Simulation summary

compound & space group & theory & remark & result \\
\hline
Ac2CCl2 & R-3m & r2SCAN+rVV10 & - & cell volume (hexagonal axes) 432.6 Å³; number of atoms in the cell 15 \\
Ba2Sc2P2O & I4/mmm & DFT-PBEsol & - & cell volume 368.8 Å³; number of atoms in the cell 14; volume per atom 26.34 Å³ \\
In2TeMoO8 & Cmmm & SevenNet-l3i5 (machine-learned potential) & - & cell volume 309.3 Å³; number of atoms in the cell 24; volume per atom 12.89 Å³ \\
beta-quartz GeO2 & P6_222 & DFT-PBEsol & - & cell volume 147.8 Å³; number of formula units Z 3 \\
NbSbO4 & Pna21 & B3LYP & - & cell volume 344.2 Å³; number of formula units Z 4; volume per atom 14.34 Å³ \\
NbSiAs & P4/nmm & DFT-r2SCAN & - & cell volume (Z = 2) 97.20 Å³ \\
Al3Ti4Si4Ge & C2 & DFT-PBE & - & cell volume (24 atoms) 368.2 Å³ \\
AuZn2In & Pmmn & r2SCAN+rVV10 & - & cell volume (8 atoms) 141.8 Å³; volume per atom 17.73 Å³ \\
IrSr2LiO6 & I4/m & DFT-PBE & - & cell volume 249.2 Å³; number of atoms in the cell 20 \\
Pt5LaP & P4/mmm & DFT (LDA) & - & cell volume 116.5 Å³; number of atoms in the cell 7 \\
spinel MgY2S4 & Fd-3m & DFT-r2SCAN & - & cell volume 1380 Å³; number of formula units Z 8 \\
RhYS3 & Pnma & r2SCAN+rVV10 & - & cell volume (Z = 4) 359.0 Å³ \\
VNi5 & C2/m & DFT-r2SCAN & - & cell volume 128.7 Å³; number of formula units Z 2 \\
rock-salt LiCl & Fm-3m & PET-OMAD-S (machine-learned potential) & - & cell volume (Z = 4) 129.9 Å³ \\
fluorite-type CoSi2 & - & DFT-r2SCAN & - & cell volume 150.1 Å³; number of atoms in the cell 12 \\
Rb2SeSO5 & P1 & DFT-r2SCAN & - & cell volume 189.0 Å³; number of formula units Z 1 \\
Sb3PS2Se4 & Cm & r2SCAN+D3(BJ) & doubtful: it relaxed to a cell whose proportions differ from the given one's by over 8% & cell volume (20 atoms) 537.7 Å³; volume per atom 26.88 Å³ \\
wurtzite InP & - & DFT-r2SCAN & - & cell volume 102.9 Å³; number of formula units Z 2 \\
TaKF6 & R-3m & SevenNet-l3i5 (machine-learned potential) & - & cell volume (hexagonal axes, 24 atoms) 409.7 Å³ \\
In6SbPTe4 & C2/m & DFT-r2SCAN & - & cell volume 672.6 Å³; number of atoms in the cell 24 \\
thortveitite-type V2Mn2O7 & - & r2SCAN+rVV10 & not the ground state & cell volume 269.4 Å³; number of formula units Z 2 \\
LaMnPtGe2 & I-4m2 & DFT (LDA) & - & cell volume (10 atoms) 177.3 Å³; volume per atom 17.73 Å³ \\
SnGeSc4S8 & R3m & DFT-r2SCAN & - & cell volume (hexagonal axes) 981.3 Å³; number of formula units Z 3 \\
Rh3Fe2Nb & P4/mmm & DFT-r2SCAN & - & cell volume 168.5 Å³; number of atoms in the cell 12; volume per atom 14.04 Å³ \\